According to DFT (PBEsol), Li2PdCuH6 (Fm-3m) has a total magnetic moment of 0.00 μB/formula unit. At the PBEsol+SOC level, CrMn2Ni (Fm-3m) (remark: doubtful; another spin order may be lower) shows a total magnetic moment of 4.95 μB/formula unit.